Computed values

- Ti9N (space group P63/mmc): r2SCAN meta-GGA M_tot 0.00 μB per formula unit
- MnVO4 (space group Imma): r2SCAN meta-GGA M_tot 0.00 μB per formula unit
- FeCrF6 (space group P42nm): r2SCAN+rVV10 M_tot 2.0 μB per formula unit
- RbTaMoO6 (space group Ima2): r2SCAN meta-GGA M_tot 0.00 μB per formula unit
- Y2S (space group R-3m): r2SCAN meta-GGA M_tot 0.00 μB per formula unit
- Zr2BeBN (space group P-6m2): r2SCAN meta-GGA M_tot 0.00 μB per formula unit
- SmBi2O4Cl (space group P4/mmm): DFT (PBEsol) (remark: other calculations of this phase find no net moment) M_tot 5.00 μB per formula unit
- Zr2Mn3Ir (space group P63/mmc): r2SCAN meta-GGA M_tot 0.00 μB per formula unit
- TaNbN (space group P31m): r2SCAN meta-GGA M_tot 0.00 μB per formula unit
- K3MnNp2Te6 (space group C2/m): r2SCAN+rVV10 M_tot 12.0 μB per formula unit
- CeWO4Cl (space group Pc): HSEsol (remark: in its own antiferromagnetic order) M_tot 0.00 μB per formula unit
- BaWFeP2 (space group I-4m2): DFT-LDA (remark: another spin order may be lower) M_tot 1.96 μB per formula unit
- Mn4CdGaC2 (space group P-6m2): DFT (PBEsol) (remark: another spin order may be lower) M_tot 7.51 μB per formula unit
- K2NiF4-type Rb2ZnF4 (space group I4/mmm): r2SCAN meta-GGA M_tot 0.00 μB per formula unit
- HfCo2Ga (space group P42/mmc): PBEsol+SOC (remark: another spin order may be lower) M_tot 0.72 μB per formula unit
- B2 CoFe (space group Pm-3m): r2SCAN+rVV10 M_tot 4.80 μB per formula unit
- Co4Rh5Pt (space group Amm2): r2SCAN meta-GGA M_tot 13.08 μB per formula unit
- TiV2NbS8 (space group Pm): r2SCAN meta-GGA (remark: another spin order may be lower) M_tot 2.35 μB per formula unit
- Fe2CoCu2Al4 (space group I4/mmm): r2SCAN meta-GGA M_tot 0.00 μB per formula unit
- CoNi8CuSn2 (space group P3m1): vdW-DF-cx (remark: another spin order may be lower) M_tot 3.06 μB per formula unit
- monoclinic Cu2GeS3 (space group Cc): r2SCAN meta-GGA M_tot 0.00 μB per formula unit
- K4CrPtF12 (space group R-3m): HSEsol (remark: another spin order may be lower) M_tot 2.00 μB per formula unit
- SrPd (space group Fm-3m): r2SCAN meta-GGA M_tot 0.00 μB per formula unit
- Ta4CuC3 (space group P63/mmc): r2SCAN meta-GGA M_tot 0.00 μB per formula unit